Calculated properties

compound, symmetry, method, remark, result
tetragonal CoPt4Fe3, "I4/mmm, no. 139", DFT (PBEsol), "not the ground state; doubtful: the cells may be in different spin or electronic states, so their differences needn't come from the stated change", total magnetic moment per formula unit 11.80 μB
tetragonal FeMoSbO6, "P42nm, no. 102", r²SCAN+U, -, magnetic moment 0.00 μB/formula unit
orthorhombic PdGa2Ir3O12, "Cmmm, no. 65", r2SCAN meta-GGA, -, total magnetic moment 0.95 μB/formula unit
tetragonal CePdGa6, "P4/mmm, no. 123", optPBE-vdW, -, net magnetic moment 0.81 μB per formula unit
MnO2, P42nm, DFT-LDA, -, total spin moment per formula unit 0.00 μB
cubic TiMn2Be, "Fm-3m, no. 225", r2SCAN meta-GGA, -, net magnetic moment 3.85 μB per formula unit
tetragonal Na4USe5, "I4/m, no. 87", r2SCAN meta-GGA, -, net moment 0.00 μB/formula unit
monoclinic HgP6ON10, "C2/m, no. 12", r²SCAN+rVV10, -, total magnetic moment 0.00 μB/formula unit
TlTiSbO6, P312, r2SCAN meta-GGA, -, total moment μ_tot 0.00 μB per formula unit
orthorhombic BiFe3O6, "Pbcm, no. 57", r²SCAN+U+rVV10, -, total spin moment 0.00 μB/formula unit
rhombohedral Zn9Ge8Ta2O30, "R3, no. 146", r2SCAN meta-GGA, -, magnetic moment per formula unit 0.00 μB
triclinic Nb3O2Br2F9, "P-1, no. 2", rev-vdW-DF2, -, total spin moment per formula unit 0.00 μB
tetragonal Cs5TeCl4, "I4/m, no. 87", r²SCAN+rVV10, -, net moment 0.00 μB/formula unit
rhombohedral GdCuO3, "R-3c, no. 167", r2SCAN meta-GGA, other calculations of this phase find no net moment, M_tot per f.u. 6.95 Bohr magnetons
hexagonal Cs8Li5Cu3Te8, "P-6m2, no. 187", HSE06+D3, -, total moment μ_tot 0.00 μB per formula unit
orthorhombic ZrB, "Cmcm, no. 63", r2SCAN meta-GGA, -, total moment μ_tot 0.2 μB per formula unit
tetragonal CoNi2Zn, "P4/mmm, no. 123", PBEsol+SOC, other calculations of this phase find no net moment, net magnetic moment 2.44 μB/formula unit
monoclinic Na5InTe3, "P21/c, no. 14", r²SCAN+rVV10, -, total moment μ_tot 0.00 μB per formula unit
orthorhombic Cd4Se3S, "Pmn21, no. 31", r²SCAN+rVV10, -, M_tot per f.u. 0.00 Bohr magnetons
monoclinic NbTe4I, "C2/c, no. 15", r²SCAN+D4, -, magnetic moment per formula unit 0.00 μB
rhombohedral Fe2S3O12, "R-3, no. 148", DFT (PBEsol), other calculations of this phase find no net moment, magnetic moment 10.00 μB/formula unit
2H-NbTe2, "P63/mmc, no. 194", r²SCAN+rVV10, the magnetic order is undecided, total spin moment per formula unit 0.00 μB
alpha-quartz-type FePO4, "P3121, no. 152", r²SCAN+U, -, net magnetic moment 0.00 μB/formula unit
trigonal Li3PrBi2, "P-3m1, no. 164", DFT-LDA, other calculations of this phase find no net moment, total magnetic moment 2.25 μB per formula unit